First-principles data

SmZn (space group Pm-3m); r²SCAN; formation enthalpy: -0.36 eV atom⁻¹
holmium pyrogermanate (space group Fd$\bar{3}$m); r²SCAN; static k value: 17.2
SiSn (space group P63mc), +2.25% biaxial strain in the (0001) plane, other dimensions held; GFN1-xTB (tight binding); strain-induced change in total energy: 11.92 meV per atom; average in-plane stress (tensile positive): 2.948 GPa
La$_{3}$OsIr$_{2}$Ga$_{3}$ (space group P$\bar{6}$2m); r²SCAN; bulk modulus B$_{0}$: 91 GPa
ZrVC2 (space group R-3m); AM05; mean atomic volume: 10.6 Å^3/atom
TaO(AsO$_{4}$) (space group P2$_{1}$2$_{1}$2$_{1}$); evGW0 from r2SCAN; evGW0 direct band gap: 6.34 eV
Heusler MgPd$_{2}$Sb; r²SCAN; volumetric mass density: 8.72 g/cm3; cohesive energy per atom: 3.71 eV atom⁻¹; DOS(E$_{F}$): 0.30 per eV per atom
Sn2GeSi (space group P-4m2), +3% uniaxial strain along [001]; GFN1-xTB (tight binding); strain-induced change in total energy: 3.285 meV per atom; σ$_{uniaxial}$ (tensile > 0): 1.292 GPa
FeMoF$_{6}$ (space group R$\bar{3}$); r²SCAN; volumetric mass density: 4.15 g/cm3; energy relative to competing phases: -37 meV per atom; cohesive energy per atom: 4.59 eV atom⁻¹
BaAg$_{2}$Se$_{2}$ (space group P$\bar{3}$m1); r2SCAN+rVV10; static k value: 13.5
Cs$_{3}$Ag$_{3}$Bi$_{2}$ (space group I$\bar{4}$3m); r2SCAN+rVV10; formation enthalpy: -0.18 eV atom⁻¹
AlBP$_{2}$ (space group P$\bar{4}$m2); PBE0@PBE; theoretical min. direct gap: 2.096 eV
LaRu$_{2}$Ge$_{2}$ (space group I4/mmm); r2SCAN+rVV10; theoretical E$_{gap}$: 0.00 eV
CoNi$_{2}$Be$_{2}$Si$_{2}$ (space group R$\bar{3}$m); r²SCAN; theoretical E$_{gap}$: 0.00 eV
ScNbSe$_{4}$ (space group P2/m), atomically thin sheet, 1-layer; rev-vdW-DF2; cleavage energy E$_{cl}$: 0.40 J/m2
beta-lithium antimonide; GGA-PBEsol; bulk modulus B$_{0}$: 34 GPa